DFT results

formula  symmetry  method  result
tetragonal MnGaSi  I4/mmm, tetragonal  r2SCAN meta-GGA  magnetic moment 0.00 μB per formula unit
AlAsCl8  F-43m  r2SCAN+D4  magnetic moment 0.00 μB/formula unit